## AuInNi2 [I-4m2]
DFT (r2SCAN) results
lowest optical phonon at the zone centre (negative if imaginary): 118.7 cm⁻¹
resistivity from phonons at 300 K (in the basal plane): 10.56 μΩ cm
resistivity from phonons at 300 K (along c): 6.046 μΩ cm
electron-phonon coupling constant λ: 0.183
electrons' mean free path at 300 K: 12.49 nm